crystal & symmetry & theory & remark & result \\
\hline
hafnium zirconium oxide HfZr$_3$O$_8$ & I$\bar{4}$2m, No. 121 & r2SCAN & signs depend on the cell's orientation & ionic contribution to the Pockels coefficient r$_{41}$ 0.38 pm/V; ionic contribution to the Pockels coefficient r$_{63}$ 0.23 pm/V \\
niobium molybdenum oxide Nb$_2$MoO$_8$ & P1, No. 1 & r2SCAN & signs depend on the cell's orientation & ionic contribution to the Pockels coefficient r$_{11}$ 4.51 pm/V; ionic contribution to the Pockels coefficient r$_{53}$ 4.88 pm/V; ionic contribution to the Pockels coefficient r$_{43}$ 3.46 pm/V; ionic contribution to the Pockels coefficient r$_{22}$ 2.66 pm/V; ionic contribution to the Pockels coefficient r$_{32}$ 0.70 pm/V; ionic contribution to the Pockels coefficient r$_{31}$ 0.64 pm/V \\
HgSe$_4$SiTl$_2$ & I$\bar{4}$2m, No. 121 & r²SCAN and r²SCAN+rVV10 & signs depend on the cell's orientation & ionic contribution to the Pockels coefficient r$_{41}$ -4.28 pm/V; ionic contribution to the Pockels coefficient r$_{63}$ -2.40 pm/V \\
Cu$_2$O$_2$SeTeY$_2$ & P4mm, No. 99 & r2SCAN & signs depend on the cell's orientation & ionic contribution to the Pockels coefficient r$_{33}$ 1.08 pm/V; ionic contribution to the Pockels coefficient r$_{51}$ 0.87 pm/V; ionic contribution to the Pockels coefficient r$_{13}$ 0.02 pm/V \\
BaMo2TeO9 & P21 & r2SCAN & signs depend on the cell's orientation & ionic contribution to the Pockels coefficient r$_{12}$ 6.21 pm/V; ionic contribution to the Pockels coefficient r$_{32}$ 5.32 pm/V; ionic contribution to the Pockels coefficient r$_{22}$ 4.55 pm/V; ionic contribution to the Pockels coefficient r$_{61}$ 4.52 pm/V; ionic contribution to the Pockels coefficient r$_{52}$ -2.29 pm/V; ionic contribution to the Pockels coefficient r$_{43}$ 1.32 pm/V \\
barium copper tin selenide BaCu$_2$SnSe$_4$ & Ama2, No. 40 & r²SCAN and r²SCAN+rVV10 & signs depend on the cell's orientation & ionic contribution to the Pockels coefficient r$_{33}$ -0.12 pm/V; ionic contribution to the Pockels coefficient r$_{51}$ 0.80 pm/V; ionic contribution to the Pockels coefficient r$_{23}$ 0.82 pm/V; ionic contribution to the Pockels coefficient r$_{42}$ 0.80 pm/V; ionic contribution to the Pockels coefficient r$_{13}$ -0.34 pm/V \\
magnesium indium telluride MgIn$_2$Te$_4$ & I$\bar{4}$, No. 82 & r²SCAN and r²SCAN+rVV10 & signs depend on the cell's orientation & ionic contribution to the Pockels coefficient r$_{63}$ -0.87 pm/V; ionic contribution to the Pockels coefficient r$_{41}$ -0.59 pm/V; ionic contribution to the Pockels coefficient r$_{51}$ 0.27 pm/V; ionic contribution to the Pockels coefficient r$_{13}$ 0.24 pm/V \\
Ca$_4$P$_2$Te & I$\bar{4}$2d, No. 122 & r²SCAN and r²SCAN+rVV10 & signs depend on the cell's orientation & ionic contribution to the Pockels coefficient r$_{41}$ -0.97 pm/V; ionic contribution to the Pockels coefficient r$_{63}$ -0.80 pm/V \\